With DFT (PBE), we obtain for Cl$_{6}$Cs$_{2}$GaLi in Fm$\bar{3}$m, no. 225 a calculated band gap of 2.3 eV.
With r2SCAN+U, we obtain for FeO$_{2}$ in P$\bar{3}$1m, no. 162 a formation energy of -1.1 eV atom⁻¹.
Calculations on Sn$_{\mathrm{As}}$ (next to 3 B and 1 Ga) in As$_{3}$BGaIn in P3m1, no. 156 (1-in-12 replacement) with r2SCAN meta-GGA yield a ΔE$_{sub}$ of 0.2 eV.
With r2SCAN meta-GGA, we obtain for PoTeTh$_{2}$ in Fm$\bar{3}$m, no. 225 an intrinsic resistivity at 300 K of 9 μΩ-cm.
Calculations on NaO$_{3}$Ru in Pnma, no. 62 with r2SCAN+rVV10 yield a calculated E$_{g}$ (direct) of 0.38 eV.
With r2SCAN meta-GGA, we obtain for HfO$_{6}$SnSr$_{2}$ in P2$_{1}$/m, no. 11 a m$_{h}$* along the heaviest direction of 6.03 mₑ, a vertical energy spacing from the valence band edge to the next band below of 0.15 eV, a smallest vertical gap to the next band up among states near the conduction band edge of 1.21 eV, a smallest energy separation to the next band among states near the valence band maximum of 0.02 eV, an energy of the lowest opposite-spin conduction state above the conduction band minimum of 0.00 eV and a splitting between the spin-up and spin-down valence band maxima of 0.00 eV.
With r2SCAN+rVV10, we obtain for TlYZrS6 in Pmmm a crystallographic density D$_{x}$ of 4.63 g cm⁻³, an E$_{hull}$ (compound itself excluded from the hull) of 35 meV per atom and a cohesive energy per atom of 4.84 eV atom⁻¹.
Calculations on Ge$_{3}$ISbTe$_{4}$ in P3m1, no. 156 with r2SCAN+rVV10 yield a formation energy of -0.1 eV atom⁻¹.